At the r²SCAN+rVV10 level, a-SiO (atomic ratio Si:O = 92:8, 2.261 g/cc) (remark: a learned potential made the glass) shows an electronic dielectric constant of 14.8 and a static dielectric constant of 16.2.
According to r²SCAN+rVV10, a-Zn₃₇Mg₁₃O₅₀ (remark: a learned potential made the glass) has an electronic dielectric constant of 3.89 and a static dielectric constant of 11.7.